Computed values

monoclinic Ir2RhCo in Cm, No. 8 | r2SCAN meta-GGA | principal component of the electric field gradient at the cobalt site: -2.79 ×10²¹ V/m² | unsigned quadrupole coupling constant (QCC) of Co: 28.4 MHz | Co NQR frequency ν_NQR (highest line): 6.07 MHz | principal component of the electric field gradient at the rhodium site: 1.12 ×10²¹ V/m²
tetragonal BiSrS2F in P4/nmm, No. 129, substitutional La on the Sr site | r2SCAN+rVV10 with HSE06 band edges (remark: further charges may be stable; By its imaginary polar vibration the perfect crystal would distort at 0 K, and these numbers are for the undistorted form; Its formation energy is below zero at every Fermi level, so either the crystal takes up this defect in bulk, or a competing phase that would limit it isn't listed) | charge-state transition level (+/0) referenced to the VBM: 1.22 eV | charge-state transition level (+/0) under the CBM: 0.00 eV
tetragonal AmRb2P4O12 in I-4, No. 82 | r2SCAN meta-GGA | P 3p electron count per atom (filled states): 0.8 | centroid of the occupied P 3p PDOS (E_VBM = 0): -9.16 eV | O 2p electron count per atom (filled states): 4.5 | centroid of the occupied O 2p PDOS (E_VBM = 0): -7.51 eV
cubic Na9AsTe3 in Pm-3m, No. 221 | r2SCAN meta-GGA | computed lowest direct bandgap: 1.111 eV
KInSb in C2/m | HSE06 hybrid DFT | hole conductivity effective mass (directional harmonic mean): 0.493 m₀
monoclinic NbZr2 in C2/m, No. 12 | r2SCAN meta-GGA | hyperbolic window width: 0.00 eV | interband ε2 averaged over 800–2500 nm: 60
tetragonal Zn2Pd5Ca3 in P4/mbm, No. 127 | r2SCAN meta-GGA | reflectance (λ = 450 nm): 57 % | reflectance (λ = 550 nm): 60 % | reflectance (λ = 633 nm): 58 % | reflectance (λ = 650 nm): 57 %
NaSrCrF6 in P21/c | r2SCAN+U | ⟨q_Bader⟩(Na): 0.91 e | ⟨q_Bader⟩(Sr): 1.75 e | ⟨q_Bader⟩(Cr): 2.05 e | ⟨q_Bader⟩(F): -0.79 e